Computed values

* Al2CoIr in Fm-3m: HISS conventional cell volume (Z = 4) 195.2 Å³, volume per atom 12.20 Å³
* As26Ga26SbTl in F-43m: r2SCANh volume of the conventional unit cell 4979 Å³, number of formula units Z 4, volume per atom 23.05 Å³
* LiYTe2 in R-3m: r2SCAN meta-GGA cell volume (hexagonal axes, Z = 3) 347.7 Å³, volume per atom 28.98 Å³
* La3O24ThW6 in P-1: HSE06 hybrid DFT unit cell volume 1019 Å³, number of atoms in the cell 68
* Cu4In3AlO8 in C2/m: SevenNet-l3i5 (machine-learned potential) cell volume V 421.9 Å³, number of formula units Z 2
* hcp Ar in P63/mmc: rVV10 unit cell volume (2 atoms) 68.66 Å³
* Au2SeSiSrTe3 in P1: r2SCAN meta-GGA unit cell volume 251.3 Å³, number of atoms in the cell 8
* ZnMo2O7 in P21: r2SCAN meta-GGA cell volume V 362.2 Å³, number of formula units Z 2
* Cu3MoN4 in Pmn2_1: r2SCAN meta-GGA unit cell volume (16 atoms) 178.9 Å³, volume per atom 11.18 Å³
* CdHg4Se4Te in Cm: DFT (PBEsol) conventional cell volume 594.9 Å³, number of formula units Z 2
* ordered Ba0.75Sr0.25SnO3 in Pmmm: r2SCANh unit-cell volume 275.8 Å³, number of atoms in the cell 20, volume per atom 13.79 Å³
* S7Si2Zn3 in P4_2/mnm: r2SCAN meta-GGA volume of the conventional unit cell 1026 Å³, number of formula units Z 4
* Al2AsO6Rb in P-31m: r2SCAN+rVV10 unit-cell volume (Z = 1) 139.7 Å³
* Cr3GeN in P-4m2: r2SCAN meta-GGA volume of the conventional unit cell 63.45 Å³, number of atoms in the cell 5, volume per atom 12.69 Å³
* AgMo in R-3m: DFT (PBEsol) unit cell volume (hexagonal axes, 6 atoms) 95.01 Å³, volume per atom 15.83 Å³
* CoFe2Ni in P4/mmm: MACE-MPA-0 (machine-learned potential) unit cell volume 46.88 Å³, number of atoms in the cell 4
* Cu5Y4Zr in P4/mmm: r2SCAN meta-GGA cell volume 200.4 Å³, number of formula units Z 1
* D022 TaPd3 in I4/mmm: revTPSS unit-cell volume (Z = 2) 119.5 Å³
* In4NPSb2 in R3m: DFT (PBEsol) unit-cell volume (hexagonal axes) 646.4 Å³, number of formula units Z 3, volume per atom 26.93 Å³
* AsBeLi in P6_3mc: HSE06 hybrid DFT unit cell volume 79.46 Å³, number of atoms in the cell 6, volume per atom 13.24 Å³
* BaO6PbTi2 in Pm: PET-OMat-S+D3(BJ) (machine-learned potential) conventional cell volume (10 atoms) 128.5 Å³
* S3ScY in C2/m: DFT-LDA cell volume (Z = 4) 431.3 Å³
* AuNaSnZn2 in I4mm: HSE06 hybrid DFT unit cell volume (10 atoms) 210.5 Å³
* rocksalt SrTe in Fm-3m: PET-OMAD-S (machine-learned potential) unit cell volume 288.4 Å³, number of atoms in the cell 8, volume per atom 36.06 Å³
* IIrLa in P-3m1: HSE06+D3 unit cell volume 180.7 Å³, number of formula units Z 2
* CaMg4SSe4 in I4/m: r2SCAN+rVV10 unit cell volume 417.2 Å³, number of atoms in the cell 20, volume per atom 20.86 Å³
* ordered Sc0.75Ga0.25N in P-6m2: r2SCAN meta-GGA volume of the conventional unit cell 103.2 Å³, number of atoms in the cell 8
* FeHf2InO6 in Pca2_1: r2SCAN+U cell volume (Z = 8) 1010 Å³
* AuGa2NiZn4 in P4/mmm: r2SCAN meta-GGA unit-cell volume 119.3 Å³, number of formula units Z 1, volume per atom 14.91 Å³
* NbO8Rb3 in I-42m: DFT (PBEsol) volume of the unit cell 395.9 Å³, number of formula units Z 2
* PtSeSn in P2_13: r2SCAN meta-GGA unit cell volume 252.4 Å³, number of formula units Z 4
* AsB4PSb2 in Amm2: vdW-DF3-opt2 unit cell volume 245.1 Å³, number of atoms in the cell 16